Compound, Space group, Theory, Conventional cell volume (hexagonal axes) [Å³], Number of formula units Z
Ho₂O₃, No. 167, optB86b-vdW, 427.8, 6